Ca2VN3 (C2/c)
functional: r²SCAN
formation energy from the elements: -1.41 eV per atom

CaTi3Bi4 (Fmmm)
functional: r²SCAN
formation energy from the elements: -0.47 eV per atom

NdAlTeO6 (P312)
functional: r2SCAN+rVV10
formation energy from the elements: -2.62 eV per atom

B20 RhSi
functional: GGA-PBEsol
formation energy from the elements: -0.89 eV per atom
experiment: formation enthalpy = -122.17 kJ/mol

Zr2TiN3 (P2/m)
functional: PET-MAD-S 1.6 (machine-learned potential)
formation energy from the elements: -1.93 eV per atom

BaSrBi (I4/mmm)
functional: r2SCAN+rVV10
formation energy from the elements: -1.02 eV per atom

Bi2Mn2Te5 (P-3m1)
functional: r2SCAN+rVV10
formation energy from the elements: -0.37 eV per atom

Hf3Ta2O11 (P-1)
functional: r²SCAN
formation energy from the elements: -3.31 eV per atom

EuTe2 (I4/mmm)
functional: r2SCAN+rVV10
formation energy from the elements: -1.33 eV per atom

ZnSiSbAs (I212121)
functional: r2SCAN+rVV10
formation energy from the elements: 0.40 eV per atom

PdAgSnSb (P3m1)
functional: r²SCAN
formation energy from the elements: -0.21 eV per atom

TaSi2 (I4/mmm)
functional: r²SCAN
formation energy from the elements: -0.38 eV per atom
experiment: TaSi2 (hexagonal, P6222): formation enthalpy = -0.412 eV/atom (298 K)